DFT results

Q: What does DFT-r2SCAN give for Hf2 Rh4 Si4 Zr1 (space group Immm)?
A: The ratio of absorption cross-section to particle volume for a small sphere suspended in water at wavelengths of 400 to 700 nm is 13 μm²/μm³ and the ratio of absorption cross-section to particle volume for a small sphere suspended in water at wavelengths of 700 to 1350 nm is 5.0 μm²/μm³.

Q: What does DFT-r2SCAN give for In3 Ir2 Zr3 (space group P-62m)?
A: The ratio of absorption cross-section to particle volume for a small sphere suspended in water at wavelengths of 400 to 700 nm is 13 μm²/μm³ and the ratio of absorption cross-section to particle volume for a small sphere suspended in water at wavelengths of 700 to 1350 nm is 4.1 μm²/μm³.